{"compound": "orthorhombic Ni5SnAs2", "space_group": "Immm", "system": "(001) surface plane, film thickness 11.1 Å", "method": "PBEsol+DMFT", "linear specific heat coefficient γ [mJ/(mol K²)]": 11.560}